Simulation summary

Formula; Symmetry; Theory; Remark; Result
Lu2Pd2Pb; P4/mbm; DFT-r2SCAN; -; magnetic moment 0.00 μB per formula unit
V2CP MAX phase; -; DFT-r2SCAN; -; total spin moment 0.00 μB per formula unit
Sr5As2O2; Pbam; DFT-r2SCAN; -; magnetic moment 0.00 μB per formula unit
Na2MgCl4; Fd-3m; r²SCAN+rVV10; -; net moment per formula unit 0.00 μB
Bi3IrO7; Cmcm; DFT-r2SCAN; -; net magnetic moment per formula unit 0.8 μB
CsAg2F6; I422; DFT-r2SCAN; -; magnetic moment 0.00 μB per formula unit
Ba2MgBiSb; Cmc2_1; DFT-HSE06; -; total spin moment per formula unit 0.00 μB
HfTi2VO8; Imm2; DFT-PBEsol; another spin order may be lower; magnetic moment 1.00 μB per formula unit
V15CuC8; Cm; DFT-r2SCAN; -; magnetic moment 0.00 μB per formula unit
MnC2N2SeS; Cm; DFT (LDA); not the ground state; net magnetic moment 5.00 μB/formula unit
CrP4O12; C2/c; r²SCAN+U; -; total spin moment 2.00 μB/formula unit
CaNb3O6; P6_322; DFT-r2SCAN; -; total magnetic moment 0.00 μB/formula unit
SrAgNbO4; Cccm; DFT-r2SCAN; -; magnetic moment 0.00 μB/formula unit
CsMn2P2; I4/mmm; DFT (LDA); other calculations of this phase find no net moment; total magnetic moment 3.59 μB per formula unit
Hf3SnO8; Immm; r²SCAN+rVV10; -; net magnetic moment per formula unit 0.00 μB
Li3NiMn4O8; R-3m; r²SCAN+rVV10; -; magnetic moment per formula unit 9.00 μB
LiAlMo2O8; P-3m1; DFT-r2SCAN; -; total magnetic moment per formula unit 0.00 μB
In2Ta2O5; Cmcm; DFT-r2SCAN; -; net moment 0.00 μB per formula unit
CaFeGe2; Cmcm; DFT (LDA); -; total spin moment per formula unit 0.00 μB
MgZnSb4; F222; DFT-r2SCAN; -; total spin moment 0.00 μB/formula unit
V3Fe3Si2; R32; DFT-r2SCAN; -; net moment 0.00 μB/formula unit
FeReO4; C2/m; PBE+U; another spin order may be lower; magnetic moment 4.01 μB per formula unit
Cu2HgTe2; P21/c; DFT-r2SCAN; -; total magnetic moment 0.00 μB per formula unit
ZnInGaO4; R3m; DFT-r2SCAN; -; total magnetic moment 0.00 μB/formula unit